Computed values

chalcopyrite AgAlTe2 / r2SCAN / κ_lat along the a axis at 300 K from the phonon Boltzmann equation in r2SCAN: 1.65 W m-1 K-1 / lattice thermal conductivity along the b axis at 300 K (BTE, r2SCAN): 1.65 W m-1 K-1 / κL along c at 300 K (r2SCAN-BTE): 1.58 W m-1 K-1 / Λ at κ_cum/κL = 0.5 (r2SCAN phonon BTE, 300 K): 67.2 nm / direction-averaged phonon thermal conductivity of the isotopically pure crystal at 300 K from the Boltzmann transport equation with r2SCAN: 1.63 W m-1 K-1 / four-phonon scattering rate of heat-carrying phonons normalized to their total rate at 300 K (Boltzmann equation, r2SCAN functional): 24.1 %
Zn2TeSe (R3m) / r2SCAN+rVV10 / κ_lat along the a axis at 300 K from the phonon Boltzmann equation in r2SCAN: 12.32 W m-1 K-1 / lattice thermal conductivity along the b axis at 300 K (BTE, r2SCAN): 12.32 W m-1 K-1 / κL along c at 300 K (r2SCAN-BTE): 11.59 W m-1 K-1 / Λ at κ_cum/κL = 0.5 (r2SCAN phonon BTE, 300 K): 99.4 nm / direction-averaged phonon thermal conductivity of the isotopically pure crystal at 300 K from the Boltzmann transport equation with r2SCAN: 12.61 W m-1 K-1 / four-phonon scattering rate of heat-carrying phonons normalized to their total rate at 300 K (Boltzmann equation, r2SCAN functional): 17.3 %
Be2TeS (I-42d, #122) / r2SCAN+rVV10 / κ_lat along the a axis at 300 K from the phonon Boltzmann equation in r2SCAN: 32.00 W m-1 K-1 / lattice thermal conductivity along the b axis at 300 K (BTE, r2SCAN): 32.00 W m-1 K-1 / κL along c at 300 K (r2SCAN-BTE): 35.41 W m-1 K-1 / Λ at κ_cum/κL = 0.5 (r2SCAN phonon BTE, 300 K): 305.1 nm / direction-averaged phonon thermal conductivity of the isotopically pure crystal at 300 K from the Boltzmann transport equation with r2SCAN: 38.93 W m-1 K-1 / four-phonon scattering rate of heat-carrying phonons normalized to their total rate at 300 K (Boltzmann equation, r2SCAN functional): 3.4 %
GeSbSe (C2/m) / r2SCAN+rVV10 / κ_lat along the a axis at 300 K from the phonon Boltzmann equation in r2SCAN: 1.23 W m-1 K-1 / lattice thermal conductivity along the b axis at 300 K (BTE, r2SCAN): 5.80 W m-1 K-1 / κL along c at 300 K (r2SCAN-BTE): 2.49 W m-1 K-1 / Λ at κ_cum/κL = 0.5 (r2SCAN phonon BTE, 300 K): 25.3 nm / direction-averaged phonon thermal conductivity of the isotopically pure crystal at 300 K from the Boltzmann transport equation with r2SCAN: 3.24 W m-1 K-1 / four-phonon scattering rate of heat-carrying phonons normalized to their total rate at 300 K (Boltzmann equation, r2SCAN functional): 19.0 %
Pr2C2Te (C2/c, #15) / r2SCAN (remark: without scattering by electrons; metallic, and in good metals electrons carry most of the heat; the lattice part leaves out scattering by electrons, so may be too high) / κ_lat along the a axis at 300 K from the phonon Boltzmann equation in r2SCAN: 3.43 W m-1 K-1 / lattice thermal conductivity along the b axis at 300 K (BTE, r2SCAN): 2.02 W m-1 K-1 / κL along c at 300 K (r2SCAN-BTE): 2.30 W m-1 K-1 / direction-averaged phonon thermal conductivity of the isotopically pure crystal at 300 K from the Boltzmann transport equation with r2SCAN: 2.63 W m-1 K-1 / largest eigenvalue of κ_lat (r2SCAN, phonon BTE, T = 300 K): 3.47 W m-1 K-1
CaZnTeS (R3m, #160) / r2SCAN / κ_lat along the a axis at 300 K from the phonon Boltzmann equation in r2SCAN: 5.00 W m-1 K-1 / lattice thermal conductivity along the b axis at 300 K (BTE, r2SCAN): 5.00 W m-1 K-1 / κL along c at 300 K (r2SCAN-BTE): 1.87 W m-1 K-1 / Λ at κ_cum/κL = 0.5 (r2SCAN phonon BTE, 300 K): 22.1 nm / direction-averaged phonon thermal conductivity of the isotopically pure crystal at 300 K from the Boltzmann transport equation with r2SCAN: 4.01 W m-1 K-1 / four-phonon scattering rate of heat-carrying phonons normalized to their total rate at 300 K (Boltzmann equation, r2SCAN functional): 13.6 %
ZnInAsS (R3m, #160) / r2SCAN+rVV10 / κ_lat along the a axis at 300 K from the phonon Boltzmann equation in r2SCAN: 8.49 W m-1 K-1 / lattice thermal conductivity along the b axis at 300 K (BTE, r2SCAN): 8.49 W m-1 K-1 / κL along c at 300 K (r2SCAN-BTE): 8.72 W m-1 K-1 / Λ at κ_cum/κL = 0.5 (r2SCAN phonon BTE, 300 K): 104.2 nm / direction-averaged phonon thermal conductivity of the isotopically pure crystal at 300 K from the Boltzmann transport equation with r2SCAN: 8.62 W m-1 K-1 / four-phonon scattering rate of heat-carrying phonons normalized to their total rate at 300 K (Boltzmann equation, r2SCAN functional): 18.9 %
rhombohedral Ca3SiO5 (R3m, #160) / r2SCAN / κ_lat along the a axis at 300 K from the phonon Boltzmann equation in r2SCAN: 2.92 W m-1 K-1 / lattice thermal conductivity along the b axis at 300 K (BTE, r2SCAN): 2.92 W m-1 K-1 / κL along c at 300 K (r2SCAN-BTE): 2.64 W m-1 K-1 / Λ at κ_cum/κL = 0.5 (r2SCAN phonon BTE, 300 K): 11.7 nm / direction-averaged phonon thermal conductivity of the isotopically pure crystal at 300 K from the Boltzmann transport equation with r2SCAN: 2.83 W m-1 K-1 / four-phonon scattering rate of heat-carrying phonons normalized to their total rate at 300 K (Boltzmann equation, r2SCAN functional): 10.2 %
PbSnTeO6 (P-31c, #163) / r2SCAN / κ_lat along the a axis at 300 K from the phonon Boltzmann equation in r2SCAN: 4.76 W m-1 K-1 / lattice thermal conductivity along the b axis at 300 K (BTE, r2SCAN): 4.76 W m-1 K-1 / κL along c at 300 K (r2SCAN-BTE): 2.12 W m-1 K-1 / Λ at κ_cum/κL = 0.5 (r2SCAN phonon BTE, 300 K): 10.9 nm / direction-averaged phonon thermal conductivity of the isotopically pure crystal at 300 K from the Boltzmann transport equation with r2SCAN: 3.92 W m-1 K-1 / four-phonon scattering rate of heat-carrying phonons normalized to their total rate at 300 K (Boltzmann equation, r2SCAN functional): 11.8 %
ScSbS3 (P2_1/m, #11) / r2SCAN+rVV10 / κ_lat along the a axis at 300 K from the phonon Boltzmann equation in r2SCAN: 5.61 W m-1 K-1 / lattice thermal conductivity along the b axis at 300 K (BTE, r2SCAN): 8.73 W m-1 K-1 / κL along c at 300 K (r2SCAN-BTE): 1.31 W m-1 K-1 / Λ at κ_cum/κL = 0.5 (r2SCAN phonon BTE, 300 K): 64.7 nm / direction-averaged phonon thermal conductivity of the isotopically pure crystal at 300 K from the Boltzmann transport equation with r2SCAN: 5.23 W m-1 K-1 / four-phonon scattering rate of heat-carrying phonons normalized to their total rate at 300 K (Boltzmann equation, r2SCAN functional): 4.1 %
SrZnOSe (P6_3mc, #186) / r2SCAN+rVV10 / κ_lat along the a axis at 300 K from the phonon Boltzmann equation in r2SCAN: 6.16 W m-1 K-1 / lattice thermal conductivity along the b axis at 300 K (BTE, r2SCAN): 6.16 W m-1 K-1 / κL along c at 300 K (r2SCAN-BTE): 3.61 W m-1 K-1 / Λ at κ_cum/κL = 0.5 (r2SCAN phonon BTE, 300 K): 21.4 nm / direction-averaged phonon thermal conductivity of the isotopically pure crystal at 300 K from the Boltzmann transport equation with r2SCAN: 5.41 W m-1 K-1 / four-phonon scattering rate of heat-carrying phonons normalized to their total rate at 300 K (Boltzmann equation, r2SCAN functional): 11.2 %
MgHgSeS (P3m1) / r2SCAN+rVV10 / κ_lat along the a axis at 300 K from the phonon Boltzmann equation in r2SCAN: 2.38 W m-1 K-1 / lattice thermal conductivity along the b axis at 300 K (BTE, r2SCAN): 2.38 W m-1 K-1 / κL along c at 300 K (r2SCAN-BTE): 1.36 W m-1 K-1 / Λ at κ_cum/κL = 0.5 (r2SCAN phonon BTE, 300 K): 11.2 nm / direction-averaged phonon thermal conductivity of the isotopically pure crystal at 300 K from the Boltzmann transport equation with r2SCAN: 2.07 W m-1 K-1 / four-phonon scattering rate of heat-carrying phonons normalized to their total rate at 300 K (Boltzmann equation, r2SCAN functional): 34.1 %
AgTa3O8 (Ibam, #72) / r2SCAN / κ_lat along the a axis at 300 K from the phonon Boltzmann equation in r2SCAN: 3.82 W m-1 K-1 / lattice thermal conductivity along the b axis at 300 K (BTE, r2SCAN): 2.73 W m-1 K-1 / κL along c at 300 K (r2SCAN-BTE): 2.84 W m-1 K-1 / Λ at κ_cum/κL = 0.5 (r2SCAN phonon BTE, 300 K): 3.7 nm / direction-averaged phonon thermal conductivity of the isotopically pure crystal at 300 K from the Boltzmann transport equation with r2SCAN: 3.13 W m-1 K-1 / four-phonon scattering rate of heat-carrying phonons normalized to their total rate at 300 K (Boltzmann equation, r2SCAN functional): 10.7 %
MgSb2O6 (P42/mnm) / r2SCAN / κ_lat along the a axis at 300 K from the phonon Boltzmann equation in r2SCAN: 27.60 W m-1 K-1 / lattice thermal conductivity along the b axis at 300 K (BTE, r2SCAN): 27.60 W m-1 K-1 / κL along c at 300 K (r2SCAN-BTE): 33.09 W m-1 K-1 / Λ at κ_cum/κL = 0.5 (r2SCAN phonon BTE, 300 K): 112.0 nm / direction-averaged phonon thermal conductivity of the isotopically pure crystal at 300 K from the Boltzmann transport equation with r2SCAN: 29.90 W m-1 K-1 / four-phonon scattering rate of heat-carrying phonons normalized to their total rate at 300 K (Boltzmann equation, r2SCAN functional): 2.4 %
SnSi2Te6 (C2/c) / r2SCAN+rVV10 / κ_lat along the a axis at 300 K from the phonon Boltzmann equation in r2SCAN: 0.85 W m-1 K-1 / lattice thermal conductivity along the b axis at 300 K (BTE, r2SCAN): 0.65 W m-1 K-1 / κL along c at 300 K (r2SCAN-BTE): 0.78 W m-1 K-1 / Λ at κ_cum/κL = 0.5 (r2SCAN phonon BTE, 300 K): 22.5 nm / direction-averaged phonon thermal conductivity of the isotopically pure crystal at 300 K from the Boltzmann transport equation with r2SCAN: 0.78 W m-1 K-1 / four-phonon scattering rate of heat-carrying phonons normalized to their total rate at 300 K (Boltzmann equation, r2SCAN functional): 13.9 %
ZnInGaTe4 (I-4, #82) / r2SCAN / κ_lat along the a axis at 300 K from the phonon Boltzmann equation in r2SCAN: 4.67 W m-1 K-1 / lattice thermal conductivity along the b axis at 300 K (BTE, r2SCAN): 4.67 W m-1 K-1 / κL along c at 300 K (r2SCAN-BTE): 4.01 W m-1 K-1 / Λ at κ_cum/κL = 0.5 (r2SCAN phonon BTE, 300 K): 83.6 nm / direction-averaged phonon thermal conductivity of the isotopically pure crystal at 300 K from the Boltzmann transport equation with r2SCAN: 4.53 W m-1 K-1 / four-phonon scattering rate of heat-carrying phonons normalized to their total rate at 300 K (Boltzmann equation, r2SCAN functional): 9.0 %